Calculated properties

compound	space group	theory	remark	result
monoclinic tetrafluorogermane	C2/c, No. 15	LDA	-	unit cell volume 249.0 Å³; number of atoms in the cell 20
Cd4MgSe2Te3	Imm2	PET-OMAD-S (machine-learned potential)	-	cell volume 630.2 Å³; number of formula units Z 2
ScTe3	Cmcm	r2SCAN+rVV10	-	volume of the unit cell 448.0 Å³; number of atoms in the cell 16
monoclinic CaNi9Rh3Ge2As5	Pm, No. 6	r2SCAN	-	unit cell volume 283.0 Å³; number of formula units Z 1; volume per atom 14.15 Å³
tetragonal W5RuNi2	P-4m2, No. 115	PBEsol	-	cell volume (Z = 1) 113.0 Å³; volume per atom 14.13 Å³
tetragonal TiTaN2	P4/mmm, No. 123	r2SCAN	-	unit cell volume (4 atoms) 40.36 Å³; volume per atom 10.09 Å³
cubic Mg4SnSiO8	F-43m, No. 216	rigid-ion Morse (force field)	-	unit cell volume 603.1 Å³; number of formula units Z 4; volume per atom 10.77 Å³
CuMoSe4	P-1	r2SCAN	-	unit-cell volume 250.2 Å³; number of atoms in the cell 12
hexagonal Nb3AsS6	P6322, No. 182	r2SCAN	-	unit cell volume 380.4 Å³; number of formula units Z 2
MnV2O4	Fd-3m	r2SCAN	-	unit cell volume (56 atoms) 607.6 Å³
trigonal BaEuAl4O8	P-31m, No. 162	r2SCAN	-	cell volume V 189.8 Å³; number of formula units Z 1
triclinic MgFe4O5	P-1, No. 2	r2SCAN+U	-	conventional cell volume 202.4 Å³; number of atoms in the cell 20
Ti4Mn2Rh4Au2Al3Ga	Fmm2	r2SCAN+rVV10	-	unit cell volume 899.0 Å³; number of formula units Z 4
MgZrAgTl	F-43m	PET-OMat-S (machine-learned potential)	-	unit-cell volume (Z = 4) 338.8 Å³; volume per atom 21.18 Å³
hexagonal CuTaSe2	P63mc, No. 186	r2SCAN+rVV10	-	unit-cell volume (Z = 2) 147.4 Å³
monoclinic Sb2TeO6	C2/c, No. 15	HSE06	-	unit cell volume 620.3 Å³; number of atoms in the cell 36
cubic silicon ditelluride	Pa-3, No. 205	BEEF-vdW	-	unit cell volume (Z = 4) 328.1 Å³; volume per atom 27.34 Å³
monoclinic Ti2Nb	P21/m, No. 11	r2SCAN	-	unit cell volume (24 atoms) 420.7 Å³
monoclinic C2H6Se6	P21/c, No. 14	r2SCAN+D3(BJ)-ATM	-	unit cell volume 527.7 Å³; number of atoms in the cell 28
hexagonal Ru2Al3	P63/mmc, No. 194	PBEsol	-	volume of the conventional unit cell 153.1 Å³; number of atoms in the cell 10
Hf2ZrSiO8	Pmm2	PBE	-	volume of the unit cell (Z = 1) 130.5 Å³; volume per atom 10.88 Å³
tetragonal LiCaN	P4/nmm, No. 129	rev-vdW-DF2	-	unit cell volume (6 atoms) 71.40 Å³
monoclinic TaNbBi2	Cm, No. 8	PBEsol	-	cell volume V 357.7 Å³; number of formula units Z 4
orthorhombic vanadium monohydride	Cccm, No. 66	vdW-DF3-opt2	-	unit-cell volume 62.58 Å³; number of atoms in the cell 8; volume per atom 7.822 Å³
tetragonal TiTa2Al4	I4/mmm, No. 139	SevenNet-0 (machine-learned potential)	-	volume of the conventional unit cell (Z = 2) 246.5 Å³
Mn3SnGe2	P6/mmm	HSE12s	doubtful: it relaxed to a cell whose proportions differ from the given one's by over 8%	unit-cell volume 126.1 Å³; number of atoms in the cell 6; volume per atom 21.02 Å³
anatase-type tin(IV) oxide	-	PET-OMAD-S (machine-learned potential)	-	unit cell volume (12 atoms) 164.7 Å³
triclinic Ru2TaNbC3	P-1, No. 2	r2SCAN	-	unit-cell volume (Z = 2) 165.9 Å³; volume per atom 11.85 Å³
monoclinic Sr2HfZrO6	Cm, No. 8	SevenNet-0 (machine-learned potential)	-	conventional cell volume 313.2 Å³; number of formula units Z 2
Zr3NbW2N6	Cm	optB88-vdW	-	volume of the unit cell 278.6 Å³; number of formula units Z 2
rhombohedral Ti2CoNiSi2	R3m, No. 160	PET-OMAD-S (machine-learned potential)	-	conventional cell volume (hexagonal axes) 256.6 Å³; number of atoms in the cell 18
hexagonal LaAu2	P6/mmm, No. 191	r2SCAN	-	cell volume 72.90 Å³; number of formula units Z 1